Simulation summary

According to GGA-PBEsol, IrCo<sub>2</sub>Ni<sub>8</sub> [No. 12] (ε_[010] = -1%, uniaxial) has a length of lattice vector a of 12.72 angstrom, a unit cell dimension b of 3.458 angstrom, a length of lattice vector c of 5.562 angstrom, a mass density of 10.96 g/cc, an average nearest-neighbor distance of 2.436 angstrom and a shortest Ni–neighbor distance in the first coordination shell of 2.420 angstrom.
At the r2SCAN with HSE06 band edges level, the V<sub>O</sub> defect in lanthanum oxytelluride [No. 139] (remark: further charges may be stable) shows a double donor level (+/2+) above E<sub>v</sub> of 0.94 eV, a double donor level (+/2+) below E<sub>c</sub> of 1.84 eV, a donor level (0/+) above E<sub>v</sub> of 2.06 eV and a donor ionization energy (0/+) of 0.72 eV.
According to r2SCAN with HSE06 band edges, the Y<sub>Al</sub> defect in yttrium orthoaluminate perovskite (remark: further charges may be stable) has a ZPL energy for electron capture by the +1 charge state of 6.46 eV, a relaxation energy for electron capture in charge state +1 of 1.38 eV, an average phonon energy ⟨ħω⟩ for electron trapping at a defect of charge +1 of 70 meV, a lower bound on the electron–phonon coupling strength (Huang–Rhys S) for electron capture at defect charge +1 of 19.6, a classical NMP barrier (e⁻ capture, initial charge state +1) of 4.68 eV and a luminescence band maximum for radiative capture of an electron by the defect with charge +1 of 5.08 eV.
At the DD-RSH-CAM level, S vacancy in LaCuOS [P4/nmm] shows a double acceptor level (2-/-) above E<sub>v</sub> of 3.13 eV and a double acceptor level (2-/-) below E<sub>c</sub> of 0.41 eV.
According to r2SCAN+SOC, As2Te2S [P-1] (remark: The undoped crystal's own electrons and holes change the coefficient by 10 μV/K or more up to 10¹⁹ per cm³ at 600 K and up to 10²⁰ at 900 K, and the second set's often at heavier doping and lower temperature too. Those values, of which some even have their sign reversed, hang on the gap, and on giving electrons and holes the same relaxation time. r2SCAN usually makes a gap too narrow. HSE06 gives these bands a gap of 0.74 eV) has an intrinsic conductivity per relaxation time σ/τ at 300 K along the least conductive axis of 0.00019 ×10¹⁸ per Ω m s, an intrinsic conductivity per relaxation time σ/τ at 600 K along the least conductive axis of 0.031 ×10¹⁸ per Ω m s and an intrinsic conductivity per relaxation time σ/τ at 900 K along the least conductive axis of 0.20 ×10¹⁸ per Ω m s.
According to HSE, the (S<sub>N</sub> + C<sub>N</sub>) complex in alpha-gallium nitride has a total magnetisation (charge state +1) of 1 Bohr magnetons and a total magnetisation (charge state 0) of 0 Bohr magnetons.
At the r2SCAN+SOC level, holes in Cu2HgSnS4 [Pmn21] (remark: The undoped crystal's own electrons and holes change the coefficient by 10 μV/K or more up to 10¹⁹ per cm³ at 300 K, up to 10²⁰ at 600 K and up to 10²⁰ at 900 K, and the second set's often at heavier doping and lower temperature too. Those values, of which some even have their sign reversed, hang on the gap, and on giving electrons and holes the same relaxation time. r2SCAN usually makes a gap too narrow. HSE06 gives these bands a gap of 0.74 eV) shows a maximum power factor divided by relaxation time at 300 K of 9.9 ×10¹⁰ W/(m K² s), a maximum power factor divided by relaxation time at 600 K of 27 ×10¹⁰ W/(m K² s) and a maximum power factor divided by relaxation time at 900 K of 39 ×10¹⁰ W/(m K² s).
According to r2SCAN+SOC, C<sub>11</sub>H<sub>9</sub>Cl<sub>2</sub>N<sub>3</sub>O<sub>5</sub> [No. 2] has a VB spin splitting of 0.00 meV, a spin-splitting coefficient α<sub>VB</sub> of 0.00 eV Å, a magnitude of the conduction-band spin splitting of 0.00 meV and a conduction-band spin-splitting coefficient α of 0.00 eV Å.
At the r²SCAN level, Ti<sub>3</sub>Rh [No. 71] shows an interband ε<sub>2</sub> at 3 eV of 15 and an interband ε<sub>2</sub> at 5 eV of 11.
According to HSE03, Fe<sub>9</sub>Al<sub>7</sub>In<sub>5</sub> [No. 1] (remark: doubtful: it includes the strain energy of another functional's geometry) has an energy relative to the composition-weighted average of Fe<sub>3</sub>Al<sub>4</sub> and Fe<sub>3</sub>In<sub>4</sub> in their C2/m forms of 60.12 meV atom⁻¹.
At the r²SCAN level, La<sub>3</sub>Al<sub>5</sub>S<sub>12</sub> [No. 230] shows an E above hull of 0.0 meV atom⁻¹, an atomisation energy per atom of 5.02 eV per atom and a mass density of 3.55 g/cc.
At the r2SCAN with HSE06 band edges level, the Zn<sub>i</sub> defect in ceria (cerium dioxide) [No. 225] (remark: further charges may be stable) shows a double donor level (+/2+) above E<sub>v</sub> of 3.08 eV and a double donor level (+/2+) below E<sub>c</sub> of 0.43 eV.